First-principles data

Hf2TaMoSi2 (Pmc21) | SevenNet-l3i5 (machine-learned potential) | cell volume: 205.3 Å³ | number of formula units Z: 2 | volume per atom: 17.11 Å³
Y2AgHg (Fm-3m, #225) | r²SCAN | cell volume: 393.8 Å³ | number of atoms in the cell: 16
Pd6NiSn (P4/mmm) | r²SCAN | cell volume: 120.1 Å³ | number of atoms in the cell: 8
MgAu2ZnAl (P3m1, #156) | HSE | cell volume: 91.30 Å³ | number of formula units Z: 1 | volume per atom: 18.26 Å³
vacancy-ordered double perovskite Rb2SeBr6 | r²SCAN | cell volume (Z = 4): 1199 Å³
germanium (Ge) | SevenNet-0 (machine-learned potential) | cell volume (8 atoms): 190.2 Å³ | volume per atom: 23.77 Å³
VPd2Ag (P4/mmm) | r²SCAN | cell volume (Z = 1): 59.92 Å³
Al4SeS3 (Pm, #6) | SevenNet-l3i5 (machine-learned potential) (remark: doubtful: it relaxed to a cell whose proportions differ from the given one's by over 8%) | cell volume: 193.6 Å³ | number of atoms in the cell: 8
Al4In4Te2Se3S3 (P3m1) | PBE+D3(BJ) | cell volume: 429.2 Å³ | number of formula units Z: 1
La3U2Sb4 (P63/mcm, #193) | r2SCAN+rVV10 | cell volume: 541.3 Å³ | number of atoms in the cell: 18
SrMgAu2In2 (P-3m1, #164) | optPBE-vdW | cell volume (6 atoms): 149.4 Å³ | volume per atom: 24.91 Å³
Nd2CoO4 (Fmmm, #69) | rigid-ion Morse (force field) (remark: not the ground state) | cell volume: 380.4 Å³ | number of atoms in the cell: 28
Zr4TiAl3 (Fmmm, #69) | GGA-PBEsol | cell volume: 607.8 Å³ | number of formula units Z: 4 | volume per atom: 18.99 Å³
Li4RuIrO6 (C2, #5) | r²SCAN | cell volume (24 atoms): 213.8 Å³
K2AgPO4 (I-42m, #121) | PET-MAD-S 1.6 (machine-learned potential) | cell volume (Z = 2): 266.7 Å³ | volume per atom: 16.67 Å³
Nb4Mo3WB4 (Cm, #8) | r²SCAN | cell volume: 309.4 Å³ | number of atoms in the cell: 24
PtGa (Pnma, #62) | GGA-PBEsol | cell volume (8 atoms): 129.4 Å³
C2N4O4S3 (C2/c, #15) | r2SCAN+D3(BJ) | cell volume (52 atoms): 775.4 Å³
Ca5In2Bi6 (Pbam, #55) | r2SCAN+rVV10 | cell volume (26 atoms): 819.8 Å³
RaLaSiO2N2H (Pnma, #62) | r2SCAN+rVV10 | cell volume (32 atoms): 436.5 Å³
Sc5Pb4 (C2/m, #12) | PET-MAD-S 1.6 (machine-learned potential) | cell volume: 435.4 Å³ | number of atoms in the cell: 18
Te20O41 (P1) | B3LYP | cell volume (Z = 1): 1088 Å³
SrCaPt2Ga (Imm2, #44) | HSEsol | cell volume (10 atoms): 219.4 Å³
Cs4Au2HCl (P2/m, #10) | GGA-PBEsol | cell volume: 326.8 Å³ | number of atoms in the cell: 8
Al2PAs (P213) | GGA-PBE | cell volume (16 atoms): 324.8 Å³
InGa3P2As2 (Cm, #8) | MACE-MPA-0 (machine-learned potential) | cell volume: 378.2 Å³ | number of atoms in the cell: 16
Ba3ZnAs2O (P4/mmm, #123) | HSE | cell volume (7 atoms): 233.8 Å³
PbRu2S6 (P-31m, #162) | SCAN+rVV10 | cell volume: 166.6 Å³ | number of atoms in the cell: 9
CdZn2O3 (P3m1, #156) | GGA-PBE | cell volume: 82.94 Å³ | number of atoms in the cell: 6
Li10Co5I24 (P-1, #2) | r2SCAN+rVV10 | cell volume: 1153 Å³ | number of formula units Z: 1 | volume per atom: 29.57 Å³
In4Ga2As3Sb3 (C2, #5) | DFT-LDA | cell volume (Z = 2): 685.0 Å³ | volume per atom: 28.54 Å³
barium nickel tantalate (Ba3NiTa2O9) (P-3m1, #164) | MACE-MPA-0 (machine-learned potential) | cell volume: 211.3 Å³ | number of atoms in the cell: 15